Calculated properties

[HSE06] m-HfO2, Al–Sn complex (Al_Hf–Sn_Hf): binding energy Eb for Fermi level in the middle of the gap (> 0 is attractive) = 0.09 eV, binding energy Eb for Fermi level at the conduction band minimum (> 0 is attractive) = 0.23 eV, binding energy Eb for neutral defects (> 0 is attractive) = 0.07 eV